{"compound": "Ni2PdS4", "space_group": "Cmmm", "system": "at 6 GPa", "method": "DFT (PBEsol)", "frequency of the lowest Γ-point optical mode (negative values denote imaginary frequencies) [cm^-1]": 74.99}
{"compound": "LiAlI4", "space_group": "I-4", "method": "hybrid DFT (HSE06)", "frequency of the lowest Γ-point optical mode (negative values denote imaginary frequencies) [cm^-1]": 25.26}
{"compound": "Ga5As4Sb", "space_group": "R3m, #160", "method": "DFT (PBEsol)", "frequency of the lowest Γ-point optical mode (negative values denote imaginary frequencies) [cm^-1]": 37.19}
{"compound": "MoP2", "space_group": "C2/m", "system": "+1.5% biaxial strain in the (001) plane", "method": "DFT (PBEsol)", "frequency of the lowest Γ-point optical mode (negative values denote imaginary frequencies) [cm^-1]": 177.5}
{"compound": "Pt6SnPb5", "space_group": "R32, #155", "method": "PET-MAD-S 1.6 (machine-learned potential)", "frequency of the lowest Γ-point optical mode (negative values denote imaginary frequencies) [cm^-1]": 56.57}
{"compound": "CoIr2In3", "space_group": "P-3m1", "method": "DFT (PBEsol)", "frequency of the lowest Γ-point optical mode (negative values denote imaginary frequencies) [cm^-1]": 85.72}
{"compound": "Pt2InZn", "space_group": "Pmmm, #47", "method": "hybrid DFT (HSE06)", "frequency of the lowest Γ-point optical mode (negative values denote imaginary frequencies) [cm^-1]": 70.38}
{"compound": "IrCuAl2", "space_group": "P-6m2, #187", "method": "SOGGA11", "frequency of the lowest Γ-point optical mode (negative values denote imaginary frequencies) [cm^-1]": 69.39}
{"compound": "Hf2NbV5S12", "space_group": "P1", "method": "hybrid DFT (HSE06)", "frequency of the lowest Γ-point optical mode (negative values denote imaginary frequencies) [cm^-1]": 62.81}
{"compound": "Bi2OS2", "space_group": "P4/nmm", "system": "+1% biaxial strain in the (001) plane", "method": "HSE06+D3", "frequency of the lowest Γ-point optical mode (negative values denote imaginary frequencies) [cm^-1]": -59.57}
{"compound": "Hf2GaB6", "space_group": "P6/mmm, #191", "method": "MACE-MPA-0 (machine-learned potential)", "frequency of the lowest Γ-point optical mode (negative values denote imaginary frequencies) [cm^-1]": 115.4}
{"compound": "YScCu2Ga2", "space_group": "P-3m1, #164", "system": "under 3 GPa pressure", "method": "DFT (r2SCAN)", "frequency of the lowest Γ-point optical mode (negative values denote imaginary frequencies) [cm^-1]": 90.10}
{"compound": "Mn2P (dimanganese phosphide)", "space_group": "P4/nmm, #129", "method": "DFT (PBEsol)", "remark": "not the ground state", "frequency of the lowest Γ-point optical mode (negative values denote imaginary frequencies) [cm^-1]": 153.4}
{"compound": "InAl3Bi4", "space_group": "Cm", "system": "on the lattice of InAl3Sb4", "method": "PET-OMAD-S (machine-learned potential)", "frequency of the lowest Γ-point optical mode (negative values denote imaginary frequencies) [cm^-1]": 16.16}
{"compound": "AuIF6", "space_group": "R-3, #148", "method": "DFT (PBEsol)", "frequency of the lowest Γ-point optical mode (negative values denote imaginary frequencies) [cm^-1]": 17.43}
{"compound": "Zn3Se2Te", "space_group": "Imm2, #44", "system": "-3% (001) biaxial strain", "method": "DFT (PBEsol)", "frequency of the lowest Γ-point optical mode (negative values denote imaginary frequencies) [cm^-1]": 53.17}
{"compound": "Hg3Zn2Se2Te3", "space_group": "R3m, #160", "method": "PET-OMat-S (machine-learned potential)", "frequency of the lowest Γ-point optical mode (negative values denote imaginary frequencies) [cm^-1]": 16.79}
{"compound": "CH4", "space_group": "I-43m", "method": "r2SCAN+D3(BJ)", "remark": "doubtful: two programs disagree under rVV10", "frequency of the lowest Γ-point optical mode (negative values denote imaginary frequencies) [cm^-1]": 187.7}
{"compound": "Mg2CuAlSe4", "space_group": "I-42m, #121", "method": "hybrid DFT (HSE06)", "frequency of the lowest Γ-point optical mode (negative values denote imaginary frequencies) [cm^-1]": 66.88}
{"compound": "3R-molybdenum disulfide", "system": "under 1 GPa pressure", "method": "r2SCAN+D3(BJ)", "frequency of the lowest Γ-point optical mode (negative values denote imaginary frequencies) [cm^-1]": 291.9}
{"compound": "Rb4AuI3", "space_group": "Cmmm", "method": "MACE-MPA-0 (machine-learned potential)", "frequency of the lowest Γ-point optical mode (negative values denote imaginary frequencies) [cm^-1]": 19.21}
{"compound": "Hf2TaZr3N6", "space_group": "R32, #155", "method": "DFT (PBEsol)", "frequency of the lowest Γ-point optical mode (negative values denote imaginary frequencies) [cm^-1]": 139.5}
{"compound": "Rb3YCl6", "space_group": "R-3, #148", "method": "DFT (PBEsol)", "frequency of the lowest Γ-point optical mode (negative values denote imaginary frequencies) [cm^-1]": 51.23, "relative permittivity εr (electronic contribution, averaged over directions)": 2.500, "isotropically averaged refractive index n(λ → ∞)": 1.581, "birefringence (ne − no)": 0.011}
{"compound": "Sr2BiNbO6", "space_group": "R-3, #148", "method": "MACE-MPA-0 (machine-learned potential)", "frequency of the lowest Γ-point optical mode (negative values denote imaginary frequencies) [cm^-1]": 28.85}
{"compound": "MnFe3Co", "space_group": "Cmmm, #65", "method": "DFT (PBEsol)", "frequency of the lowest Γ-point optical mode (negative values denote imaginary frequencies) [cm^-1]": 89.68}
{"compound": "β-cristobalite silica", "space_group": "I-42d, #122", "system": "+4.5% [110]/[001] shear strain", "method": "PET-OMat-S+D3(BJ) (machine-learned potential)", "frequency of the lowest Γ-point optical mode (negative values denote imaginary frequencies) [cm^-1]": 140.0}
{"compound": "Mg2NiCu", "space_group": "Fm-3m", "method": "hybrid DFT (HSE06)", "frequency of the lowest Γ-point optical mode (negative values denote imaginary frequencies) [cm^-1]": 108.6}
{"compound": "Ti3NbC2N2", "space_group": "Cmmm, #65", "method": "GFN1-xTB (tight binding)", "frequency of the lowest Γ-point optical mode (negative values denote imaginary frequencies) [cm^-1]": 72.22}
{"compound": "Ca3Ga3Ge2SbO14", "space_group": "P321, #150", "method": "DFT (PBEsol)", "frequency of the lowest Γ-point optical mode (negative values denote imaginary frequencies) [cm^-1]": -26.74, "relative permittivity εr (electronic contribution, averaged over directions)": 3.606, "isotropically averaged refractive index n(λ → ∞)": 1.899, "birefringence (ne − no)": 0.042}
{"compound": "Na2TaBiO6", "space_group": "R3", "method": "DFT (PBEsol)", "frequency of the lowest Γ-point optical mode (negative values denote imaginary frequencies) [cm^-1]": 40.18, "relative permittivity εr (electronic contribution, averaged over directions)": 5.954, "isotropically averaged refractive index n(λ → ∞)": 2.440, "birefringence (ne − no)": 0.046}
{"compound": "PtNiAgAl3", "space_group": "P4mm", "method": "MACE-MPA-0 (machine-learned potential)", "remark": "doubtful: it relaxed to a cell whose proportions differ from the given one's by over 8%", "frequency of the lowest Γ-point optical mode (negative values denote imaginary frequencies) [cm^-1]": 38.97}
{"compound": "RbLi2YCl6", "space_group": "R-3, #148", "system": "+3.6% [0001]/[1-100] shear strain", "method": "PET-OMAD-S (machine-learned potential)", "frequency of the lowest Γ-point optical mode (negative values denote imaginary frequencies) [cm^-1]": 40.51}